We ran r2SCAN meta-GGA on LaSr4 [R-3m] and found that its cell volume (hexagonal axes) is 755.6 Å³, its number of atoms in the cell is 15 and its volume per atom is 50.37 Å³. We ran DFT (PBE) on ordered Ba0.75Sr0.25Si2 [R32, #155] and found that its conventional cell volume (hexagonal axes, 36 atoms) is 902.4 Å³ and its volume per atom is 25.07 Å³. We ran r2SCAN meta-GGA on NaBaAgSnSe4 [I-4] and found that its cell volume is 467.6 Å³ and its number of atoms in the cell is 16. When SrCu3Ge4O12 [Im-3, #204] is calculated with PET-OMat-S (machine-learned potential), the volume of the conventional unit cell (40 atoms) is 399.9 Å³. We ran r2SCAN+rVV10 on MgSO3·5H2O [P1, #1] and found that its volume of the unit cell (20 atoms) is 161.8 Å³ and its volume per atom is 8.090 Å³. We ran r2SCAN meta-GGA on LiZnGe [P-6m2, #187] and found that its unit cell volume is 144.8 Å³ and its number of formula units Z is 3. We ran r2SCAN meta-GGA on Nb2In4Al [P4/mbm, #127] and found that its unit cell volume (14 atoms) is 291.2 Å³. We ran PET-OMat-S+D3(BJ) (machine-learned potential) on NaLiMg2F6 [Amm2, #38] and found that its unit-cell volume (20 atoms) is 211.4 Å³. We ran r2SCAN meta-GGA on Pt2CrAl [P4/mmm, #123] and found that its unit-cell volume (Z = 1) is 58.48 Å³ and its volume per atom is 14.62 Å³. When Cd2TeO5 [C2/c] is calculated with PBE0, the cell volume V (32 atoms) is 414.4 Å³ and the volume per atom is 12.95 Å³. When SnO [Pmn21, #31] is calculated with vdW-DF, the conventional cell volume is 90.70 Å³, the number of formula units Z is 2 and the volume per atom is 22.67 Å³. When VP4 [C2/c, #15] is calculated with DFT (PBEsol), the conventional cell volume (20 atoms) is 306.2 Å³.